DFT results

Crystal & Symmetry & System & Functional & Remark & Result \\
\hline
C$_7$H$_5$Br$_2$NO$_2$ & P$\bar{1}$ & uniaxial [010] strain of +2%, laterally clamped & M05-2X & - & calculated E$_g$^dir 6.494 eV \\
Sc$_3$ZnAl$_2$ & P4/mmm & -1.5% (110) biaxial strain & HSEsol & - & lowest q = 0 optical phonon frequency ν$_{opt}$ (minus sign if imaginary) 126.2 1/cm \\
cupric selenate & P$\bar{1}$ & - & r²SCAN & - & F$_{vib}$(50 K) 73 meV/atom; F$_{vib}$(100 K) 71 meV/atom; F$_{vib}$(200 K) 60 meV/atom; F$_{vib}$(298 K) 42 meV/atom; F$_{vib}$(600 K) -47 meV/atom; F$_{vib}$(1000 K) -219 meV/atom \\
Ba$_2$In$_2$Ge$_2$As & C2/m & - & r²SCAN & - & imaginary dielectric function ε$_2$ (interband only) at 3 eV 13; imaginary dielectric function ε$_2$ (interband only) at 5 eV 6.5 \\
BTe & R$\bar{3}$m & - & HSE06 + spin-orbit coupling & - & intrinsic Seebeck coefficient at 900 K with DOS scattering 616 μV/K \\
Rh$_4$Ir$_4$Pt$_5$ & I4/m & - & r²SCAN & - & imaginary dielectric function ε$_2$ (interband only) at 0.5 eV 306; imaginary dielectric function ε$_2$ (interband only) at 0.75 eV 121; imaginary dielectric function ε$_2$ (interband only) at 1 eV 67; imaginary dielectric function ε$_2$ (interband only) at 1.25 eV 50; imaginary dielectric function ε$_2$ (interband only) at 1.5 eV 40; imaginary dielectric function ε$_2$ (interband only) at 2 eV 29 \\
Cu3(CO3)2(OH)2 & P21/c & at 300 K & r²SCAN & - & C$_V$ per unit volume 2.44 MJ/(m³ K) \\
SiO(SeO$_3$) & Pnma & - & r2SCAN+rVV10 & - & magnetic moment per atom 0.00 μB per atom \\
HoTi$_2$Ga$_4$ & I4/mmm & (100) surface plane, terminated by 2 Ga, with HoTi$_2$ beneath & r²SCAN & 4f moments left out & sphere-integrated magnetic moment of the topmost titanium atoms 0.44 μB \\
Sr$_2$BN$_2$F & Pnma & (001) surface plane, Sr-terminated, with N beneath & r²SCAN & - & surface energy σ 0.88 J m⁻² \\
NbPd$_{12}$Zn$_3$ & P4/mmm & - & r²SCAN & - & Drude plasma frequency 3.58 eV; r.m.s. Fermi speed 2.89 ×10⁵ m/s; λ × ρ$_0$ 13.4 ×10⁻¹⁶ Ω m²; minimum plasma frequency 2.53 eV; largest principal value of ω$_p$ 4.01 eV; ρ$_{0λ}$ along the best axis 11.0 ×10⁻¹⁶ Ω m² \\
ScZn$_2$Al & Cmcm & - & r²SCAN & - & ΔH$_f$ -0.36 eV per atom \\
Tl$_2$Sc$_2$As$_2$O & I4/mmm & - & rev-vdW-DF2 & - & ΔH$_f$ -1.28 eV per atom \\
IrRh$_2$In$_3$ & Cmmm & (010) surface plane, 19.7-Å-thick slab & HSE12s & - & electron work function 4.65 eV \\
Au$_2$InSnBi & C2/m & - & r2SCAN+rVV10 & - & ΔH$_f$ -0.09 eV per atom \\
LiInZrBr6 & P-31c & - & r2SCAN+rVV10 & - & n-type DOS effective mass 2.6 m0; 300 K effective density of conduction-band states N$_C$ 1e+20 cm^-3; energy separation to the next conduction band 0.12 eV; effective hole mass 0.67 m0; hole density-of-states effective mass 0.65 m0; effective density of states in the valence band at 300 K 1.3e+19 cm^-3 \\